DFT results

- zirconium tantalum molybdenum germanide ZrTa2MoGe2 (space group Fmm2, no. 42): DFT (r2SCAN) conventional cell volume (24 atoms) 410.8 Å³
- lead calcium titanium oxide PbCaTi2O6 (space group I-42m, no. 121): MACE-MPA-0 (machine-learned potential) conventional cell volume 241.4 Å³, number of formula units Z 2, volume per atom 12.07 Å³
- Li2CoNiO4 (space group P-3m1): SevenNet-0 (machine-learned potential) conventional cell volume (Z = 1) 70.29 Å³
- tetragonal barium titanate: DFT (PBEsol) conventional cell volume 64.06 Å³, number of atoms in the cell 5
- IrPS (space group P213, no. 198): DFT (r2SCAN) conventional cell volume (Z = 4) 182.1 Å³
- CdTi2C (space group R-3m): DFT (r2SCAN) conventional cell volume (hexagonal axes) 179.0 Å³, number of formula units Z 3, volume per atom 14.92 Å³
- yttrium germanide YGe2 (space group P21/m, no. 11): MACE-MPA-0 (machine-learned potential) conventional cell volume (Z = 2) 130.5 Å³
- beryllium zinc telluride BeZnTe2 (space group P3m1, no. 156): DFT (PBEsol) conventional cell volume (4 atoms) 99.92 Å³
- calcium gold phosphide Ca2AuP (space group Fm-3m, no. 225): vdW-DF3-opt2 conventional cell volume (Z = 4) 354.8 Å³
- intermetallic Ti4AuGa2Al9 (space group I4/mmm, no. 139): DFT (r2SCAN) conventional cell volume (32 atoms) 492.2 Å³
- CdZnSSe (space group P-4m2, no. 115): DFT (PBEsol) conventional cell volume (8 atoms) 187.2 Å³
- InAs5O9 (space group P-3): r2SCAN+rVV10 conventional cell volume (30 atoms) 528.0 Å³